Computed values

GaSiY (I4<sub>1</sub>md, tetragonal)
functional: r2SCAN
energy above the hull (EAH): 7 meV per atom
cohesive energy (E<sub>coh</sub>): 4.60 eV/atom
density of states at the Fermi level: 0.15 per eV per atom
Sommerfeld parameter γ from the bare DOS at E<sub>F</sub>: 1.08 mJ/(mol K²)
crystallographic density D<sub>x</sub>: 5.25 g/cm3

BCoTa (Pmmn, orthorhombic)
functional: r2SCAN
energy above the hull (EAH): 9 meV per atom
cohesive energy (E<sub>coh</sub>): 6.90 eV/atom
density of states at the Fermi level: 0.28 per eV per atom
Sommerfeld parameter γ from the bare DOS at E<sub>F</sub>: 2.01 mJ/(mol K²)
crystallographic density D<sub>x</sub>: 12.8 g/cm3
heat of formation with spin-orbit effects included: -0.606 eV/atom